| crystal | symmetry | theory | result |
|---|---|---|---|
| barium platinum bismuth nitride (Ba2PtBiN) | P4/mmm | r2SCAN+rVV10 | quadrupole coupling size (Bi) 806 MHz; highest NQR line (Bi) 134 MHz; field gradient Vzz (N) -2.69 ×10²¹ V/m²; field gradient's asymmetry (N) 0.00; quadrupole coupling size (N) 1.33 MHz; highest NQR line (N) 0.996 MHz |
| lanthanum zirconium antimonide (LaZrSb3) | Pbcm | r2SCAN+rVV10 | quadrupole coupling size (Zr) 31.5 MHz; highest NQR line (Zr) 9.46 MHz |
| intermetallic HfZrRh | P4/nmm | r²SCAN | quadrupole coupling size (Zr) 11.7 MHz; highest NQR line (Zr) 3.52 MHz; field gradient Vzz (Rh) -2.00 ×10²¹ V/m²; field gradient's asymmetry (Rh) 0.00 |
| Ba4GeBi4 | P42/nmc | r2SCAN+rVV10 | quadrupole coupling size (Ge) 1.30 MHz; highest NQR line (Ge) 0.217 MHz; field gradient Vzz (Bi) 97.2 ×10²¹ V/m²; field gradient's asymmetry (Bi) 0.21; quadrupole coupling size (Bi) 992 MHz; highest NQR line (Bi) 165 MHz |